First-principles data

K3Ag2NiCl8 (space group P-3m1) / HSE06 / theoretical Eg (one spin channel) 3.41 eV